{"compound": "triclinic CaP₃", "space_group": "P-1", "method": "DFT-r2SCAN", "remark": "may be too low, without LO-TO splitting", "upper limit of the phonon spectrum [1/cm]": 465}
{"compound": "palmierite-type Ba₃V₂O₈", "method": "DFT-r2SCAN", "upper limit of the phonon spectrum [1/cm]": 935, "highest zone-center longitudinal optical phonon frequency [1/cm]": 935, "centroid of the phonon DOS [1/cm]": 331, "Debye temperature θ_D from the average phonon frequency [K]": 635, "largest phonon band gap [1/cm]": 370, "vibrational zero-point energy [meV atom⁻¹]": 61.5}
{"compound": "Cu2CdSnTe2S2", "space_group": "Fmm2", "method": "r2SCAN+rVV10", "remark": "may be too low, without LO-TO splitting", "upper limit of the phonon spectrum [1/cm]": 309}
{"compound": "rhombohedral ordered CdTe₀.₈S₀.₂", "space_group": "R3m", "method": "r2SCAN+rVV10", "upper limit of the phonon spectrum [1/cm]": 281, "highest zone-center longitudinal optical phonon frequency [1/cm]": 281, "centroid of the phonon DOS [1/cm]": 112, "Debye temperature θ_D from the average phonon frequency [K]": 215, "largest phonon band gap [1/cm]": 33, "vibrational zero-point energy [meV atom⁻¹]": 20.9}